{"compound": "Al2COTi4", "space_group": "P-3m1", "method": "DFT-r2SCAN", "interband ε2 (0.5 eV)": 54, "interband ε2 (0.75 eV)": 42, "interband ε2 (1 eV)": 34, "interband ε2 (1.25 eV)": 31, "interband ε2 (1.5 eV)": 24, "interband ε2 (2 eV)": 18}
{"compound": "Tl2K2SeS", "space_group": "Pmc21", "system": "1 + 1 superlattice", "method": "rSCAN", "remark": "doubtful: it includes the strain energy of another functional's geometry", "formation energy [eV/atom]": -0.9}
{"compound": "Cs2TaCl6", "space_group": "Fm-3m", "method": "r2SCAN+rVV10", "electron density of states mass [m_e]": 3.8, "effective density of conduction states at 300 K [per cm³]": 1.8e+20, "distance to the next conduction band of its spin [eV]": 0.00, "distance to the conduction bottom of the other spin [eV]": 0.39, "hole mass [m_e]": 8.3, "hole density of states mass [m_e]": 10}
{"compound": "GaMg2 (0001)", "space_group": "P63/mmc", "system": "slab thickness = 21.6 Å", "method": "WC", "density of states within about 0.2 eV of the Fermi level [states/eV per atom]": 0.380}
{"compound": "In2PSb (110)", "space_group": "I-42d", "system": "slab thickness = 4.4 Å", "method": "DFT-r2SCAN", "surface electron affinity [eV]": 3.5}
{"compound": "amorphous Ta0.6Zr0.32Ba0.08O2.22", "method": "r2SCAN+rVV10", "remark": "a learned potential made the glass", "mean Born charge (Ba) [e]": 2.96, "mean Born charge (O) [e]": -2.49, "mean Born charge (Ta) [e]": 5.98, "mean Born charge (Zr) [e]": 5.33}
{"compound": "Al10Ba3O20Ti", "space_group": "C2/m", "system": "evaluated at temperature T = 600 K", "method": "DFT-r2SCAN", "cubic forces at classical thermal displacements percent of harmonic": 20, "four phonon percent of heat carrying phonons scattering": 12, "tunnelling percent of conductivity": 36}
{"compound": "IrO4W", "space_group": "I41md", "method": "MACE-MPA-0 (machine-learned potential)", "bulk modulus [GPa]": 233}